Q: What does TM give for RbLiMgSe2 in I-4m2?
A: The cell volume is 253.1 Å³ and the number of formula units Z is 2.

Task: estimate the DFT-PBEsol result for Mg3Ga2O6 in R3m.
Answer: cell volume (hexagonal axes, Z = 3) 367.1 Å³

Task: estimate the DFT-PBEsol result for ScZn2Te3Cl in P-6m2.
Answer: cell volume 162.7 Å³ and number of atoms in the cell 7

Q: What does DFT-r2SCAN give for LiCaFeO3 in C2?
A: The cell volume is 133.4 Å³, the number of atoms in the cell is 12 and the volume per atom is 11.12 Å³.

Q: What does MS-PBEl give for hcp Ru in P63/mmc?
A: The cell volume (2 atoms) is 26.89 Å³.

Task: estimate the PET-OMat-S (machine-learned potential) result for MgSnAs2 in R3m.
Answer: cell volume (hexagonal axes) 344.9 Å³, number of atoms in the cell 12 and volume per atom 28.74 Å³

Q: What does PBE+D3(BJ) give for NbW3S4Te4 in R3m?
A: The cell volume (hexagonal axes) is 749.4 Å³, the number of formula units Z is 3 and the volume per atom is 20.82 Å³.

Q: What does DFT (LDA) give for Hg2SeTe in R3m?
A: The cell volume (hexagonal axes) is 743.4 Å³ and the number of formula units Z is 6.